Formula	Space group	Method	C46 [GPa]
BaThTe₄	C2/m, No. 12	r²SCAN+rVV10	-0.5